| crystal | space group | theory | DMC correction to the cohesive energy [eV atom⁻¹] |
|---|---|---|---|
| Cs2SiF6 | Fm-3m | diffusion Monte Carlo on cohesion (with LDA's fixed nodes, against r2SCAN) | 0.06 |
| akermanite Ca2MgSi2O7 | - | diffusion Monte Carlo on cohesion (with LDA's fixed nodes, against r2SCAN) | -0.02 |
| As2O5 | C2/c, No. 15 | diffusion Monte Carlo on cohesion (with LDA's fixed nodes, against r2SCAN+rVV10) | -0.06 |
| Cs2IF | P4/nmm, No. 129 | diffusion Monte Carlo on cohesion (with LDA's fixed nodes, against r2SCAN) | 0.06 |